First-principles data

Calculations on VAu (P21/m) with r2SCAN meta-GGA yield a unit-cell volume of 62.02 Å³, a number of formula units Z of 2 and a volume per atom of 15.50 Å³.
With MACE-MPA-0 (machine-learned potential), we obtain for Zr2PdMn3Al2 intermetallic (P3m1, no. 156) a unit cell volume (Z = 1) of 132.5 Å³ and a volume per atom of 16.57 Å³.
Calculations on Mg2CoAl intermetallic (P63/mmc, no. 194) with PET-OMat-S (machine-learned potential) yield a unit cell volume of 134.6 Å³, a number of atoms in the cell of 8 and a volume per atom of 16.82 Å³.
With GAM, we obtain for NaPrRuH6 (sodium praseodymium ruthenium hydride) (P42/mmc, no. 131) a conventional cell volume of 202.4 Å³ and a number of atoms in the cell of 18.
Calculations on CaTiZnGa intermetallic (F-43m, no. 216) with MACE-MPA-0 (machine-learned potential) yield a unit cell volume of 311.6 Å³, a number of atoms in the cell of 16 and a volume per atom of 19.48 Å³.
Calculations on BaBiO2Cl (Cmcm, no. 63) with DFT-LDA yield a conventional cell volume of 408.5 Å³ and a number of formula units Z of 4.
Calculations on VTa5Pt2 intermetallic (P-4m2, no. 115) with LAK yield a unit cell volume (8 atoms) of 138.6 Å³ and a volume per atom of 17.32 Å³.
With PET-MAD-S 1.6 (machine-learned potential), we obtain for AlGa3Sb4 (aluminum gallium antimonide) (P-43m, no. 215) a unit-cell volume (8 atoms) of 232.7 Å³.
With OFR2, we obtain for CaCdGa3 intermetallic (I-4m2, no. 119) a volume of the conventional unit cell of 203.3 Å³ and a number of formula units Z of 2.
With PBE+U, we obtain for BaVCrO4 (barium vanadium chromium oxide) (Pmmn, no. 59) a volume of the conventional unit cell of 398.4 Å³ and a number of formula units Z of 4.
With MACE-MPA-0 (machine-learned potential), we obtain for GaAlSb2 (gallium aluminum antimonide) (P3m1, no. 156) a unit cell volume (4 atoms) of 119.4 Å³.
Calculations on InTaW8Se6S12 (P63/mmc, no. 194) with r2SCAN+rVV10 yield a cell volume (Z = 2) of 1242 Å³.
Calculations on Ta2Ru5B4 (tantalum ruthenium boride) (Pbam, no. 55) with r2SCAN meta-GGA yield a volume of the conventional unit cell (Z = 2) of 252.6 Å³ and a volume per atom of 11.48 Å³.
Calculations on Mg2Ru3O8 (C2/m) with HSE06 hybrid DFT (remark: doubtful) yield a cell volume V (26 atoms) of 281.3 Å³.
Calculations on hafnium nickel tin half-Heusler with r2SCAN meta-GGA yield a unit cell volume of 223.5 Å³, a number of formula units Z of 4 and a volume per atom of 18.63 Å³.
Calculations on CsNp2O7 (cesium neptunium oxide) (P21, no. 4) with r2SCAN meta-GGA yield a unit cell volume of 361.0 Å³ and a number of formula units Z of 2.
With DFT (PBE), we obtain for sulvanite copper niobium sulfide a unit cell volume (Z = 1) of 170.2 Å³ and a volume per atom of 21.27 Å³.
Calculations on Ni5GeP (P4/mmm) with r2SCAN meta-GGA yield a cell volume V of 78.82 Å³ and a number of atoms in the cell of 7.
Calculations on Cd6Te4SSe (Cm, no. 8) with DFT (PBEsol) yield a conventional cell volume of 755.1 Å³ and a number of formula units Z of 2.
With SOGGA, we obtain for Y2S3 (yttrium(III) sulfide) (P21/m, no. 11) a unit cell volume of 236.9 Å³ and a number of formula units Z of 2.
With r2SCAN+rVV10, we obtain for Rb2NbBr8 (rubidium niobium bromide) (C2/m, no. 12) a cell volume V (22 atoms) of 862.6 Å³.
Calculations on Be4BN2 (P-3m1) with r2SCAN meta-GGA yield a volume of the conventional unit cell (14 atoms) of 97.02 Å³.
With r2SCAN meta-GGA, we obtain for LaIrP (lanthanum iridium phosphide) (I41md, no. 109) a unit cell volume of 247.7 Å³ and a number of formula units Z of 4.
With LAK, we obtain for chalcopyrite cadmium tin arsenide a unit cell volume of 482.4 Å³ and a number of atoms in the cell of 16.